Simulation summary

IrPd5Zn6 [Cmmm, #65] by DFT-r2SCAN => colour CIELAB (L*) 78, colour CIELAB (a*) 0.00, colour CIELAB (b*) 3, colour CIELAB (C*) 3
NiPdZn4 [C2/m] by DFT-r2SCAN => colour CIELAB (L*) 80, colour CIELAB (a*) 3, colour CIELAB (b*) 4, colour CIELAB (C*) 5
Ca2Ir2Sb [C2/c, #15] by DFT-r2SCAN => colour CIELAB (L*) 71, colour CIELAB (a*) 1, colour CIELAB (b*) -2, colour CIELAB (C*) 2
Y3Mg3Au2Al [P-62m, #189] by DFT-r2SCAN => colour CIELAB (L*) 83, colour CIELAB (a*) 1, colour CIELAB (b*) 2, colour CIELAB (C*) 2
Hf4Te5S [C2/m, #12] by r2SCAN+rVV10 => colour CIELAB (L*) 77, colour CIELAB (a*) -2, colour CIELAB (b*) 12, colour CIELAB (C*) 12
HfVRh6 [P4/mmm] by DFT-r2SCAN => colour CIELAB (L*) 87, colour CIELAB (a*) -1, colour CIELAB (b*) 4, colour CIELAB (C*) 4
Mg6Ir2Zn [P42/mnm, #136] by DFT-r2SCAN => colour CIELAB (L*) 78, colour CIELAB (a*) 3, colour CIELAB (b*) 2, colour CIELAB (C*) 3
Ta4RhSi [P4/mcc, #124] by DFT-r2SCAN => colour CIELAB (L*) 78, colour CIELAB (a*) 2, colour CIELAB (b*) -1, colour CIELAB (C*) 2
Pd6AgSb [P4/mmm, #123] by DFT-r2SCAN => colour CIELAB (L*) 82, colour CIELAB (a*) 2, colour CIELAB (b*) 3, colour CIELAB (C*) 4
alpha-PdSn2 by DFT-r2SCAN => colour CIELAB (L*) 85, colour CIELAB (a*) -3, colour CIELAB (b*) -1, colour CIELAB (C*) 3
lanthanum digermanide [Cmmm, #65] by DFT-r2SCAN => colour CIELAB (L*) 75, colour CIELAB (a*) -1, colour CIELAB (b*) 0.00, colour CIELAB (C*) 1
ScZrRuRh [F-43m] by DFT-r2SCAN => colour CIELAB (L*) 74, colour CIELAB (a*) 0.00, colour CIELAB (b*) 7, colour CIELAB (C*) 7
Pt4GaSb [P4/mmm, #123] by DFT-r2SCAN => colour CIELAB (L*) 82, colour CIELAB (a*) -2, colour CIELAB (b*) 5, colour CIELAB (C*) 5
Nb3IrPt2 [P4/mmm, #123] by DFT-r2SCAN => colour CIELAB (L*) 82, colour CIELAB (a*) -1, colour CIELAB (b*) 3, colour CIELAB (C*) 4
CrNi9Ge2 [P4/mmm] by DFT-r2SCAN => colour CIELAB (L*) 84, colour CIELAB (a*) 0.00, colour CIELAB (b*) 4, colour CIELAB (C*) 4
BaIr2Ga2 [Fddd, #70] by DFT-r2SCAN => colour CIELAB (L*) 75, colour CIELAB (a*) 0.00, colour CIELAB (b*) 0.00, colour CIELAB (C*) 0.00